{"compound": "RhCu2Al4", "space_group": "Cmmm", "method": "HSE06", "unit cell volume (14 atoms) [Å³]": 201.1}
{"compound": "cesium lead triiodide", "space_group": "Cmcm", "method": "MS2", "unit cell volume (Z = 4) [Å³]": 927.6}
{"compound": "TlAsTe2", "space_group": "R3m", "method": "r²SCAN", "unit cell volume (hexagonal axes) [Å³]": 375.2, "number of formula units Z": 3}
{"compound": "Pt2CuAg", "space_group": "R-3m", "method": "r²SCAN", "unit cell volume (hexagonal axes, Z = 3) [Å³]": 178.0}
{"compound": "stannite Cu2HgGeTe4", "method": "SevenNet-l3i5 (machine-learned potential)", "unit cell volume (Z = 2) [Å³]": 473.5, "volume per atom [Å³]": 29.60}
{"compound": "foordite (Nb2SnO6)", "method": "r2SCAN+D3(BJ)", "unit cell volume [Å³]": 463.3, "number of formula units Z": 4}
{"compound": "K2HfSnTe4", "space_group": "P2/m", "method": "r2SCAN+rVV10", "unit cell volume [Å³]": 269.8, "number of atoms in the cell": 8, "volume per atom [Å³]": 33.72}
{"compound": "KVI3", "space_group": "P63/mmc", "method": "PBEsol", "remark": "not the ground state", "unit cell volume (Z = 2) [Å³]": 358.7}
{"compound": "Ta4WCr3N4", "space_group": "Amm2", "method": "HSE06", "unit cell volume (24 atoms) [Å³]": 270.1}
{"compound": "ordered Mg0.5Zn0.5Se", "space_group": "Pmn21", "method": "SevenNet-0 (machine-learned potential)", "unit cell volume (8 atoms) [Å³]": 202.3}
{"compound": "Ba4BiTe2Br", "space_group": "I4/mmm", "method": "B1WC", "unit cell volume (16 atoms) [Å³]": 666.1, "volume per atom [Å³]": 41.63}
{"compound": "Pd2AlSi2", "space_group": "I4/mmm", "method": "r²SCAN", "unit cell volume (10 atoms) [Å³]": 159.6}
{"compound": "LaAuZn2Ga", "space_group": "F222", "method": "HSE06", "unit cell volume (20 atoms) [Å³]": 409.6, "volume per atom [Å³]": 20.48}
{"compound": "Ta2S5", "space_group": "C2/c", "method": "PBEsol", "unit cell volume [Å³]": 573.3, "number of formula units Z": 4}
{"compound": "KHTe", "space_group": "R3m", "method": "r2SCAN+rVV10", "unit cell volume (hexagonal axes) [Å³]": 269.8, "number of formula units Z": 3}
{"compound": "Zn2TeI3", "space_group": "P21/c", "method": "r2SCAN+D4", "unit cell volume [Å³]": 850.8, "number of atoms in the cell": 24}
{"compound": "Ag2MgSiTe4", "space_group": "I-42m", "method": "r²SCAN", "unit cell volume [Å³]": 501.0, "number of formula units Z": 2, "volume per atom [Å³]": 31.31}
{"compound": "3R-tungsten disulphide", "space_group": "R3m", "method": "optB86b-vdW", "unit cell volume (hexagonal axes) [Å³]": 161.8, "number of formula units Z": 3}
{"compound": "BaZnGa2Ge", "space_group": "I-4m2", "method": "r2SCAN+rVV10", "unit cell volume [Å³]": 218.1, "number of formula units Z": 2}
{"compound": "iron monoaluminide", "space_group": "Pm-3m", "method": "PBE", "unit cell volume (2 atoms) [Å³]": 23.95, "volume per atom [Å³]": 11.97}
{"compound": "Rh2B3", "space_group": "P63/mmc", "method": "MACE-MPA-0 (machine-learned potential)", "remark": "doubtful: it relaxed to a cell whose proportions differ from the given one's by over 8%", "unit cell volume [Å³]": 96.94, "number of formula units Z": 2}
{"compound": "TaIr2", "space_group": "P2/m", "method": "PBEsol", "unit cell volume (Z = 2) [Å³]": 90.18}
{"compound": "Mg2ZrGeN4", "space_group": "P2/m", "method": "PET-OMat-S (machine-learned potential)", "unit cell volume [Å³]": 86.68, "number of atoms in the cell": 8}
{"compound": "Ni3PdPt4Pb4", "space_group": "Cm", "method": "SevenNet-l3i5 (machine-learned potential)", "unit cell volume [Å³]": 440.7, "number of formula units Z": 2}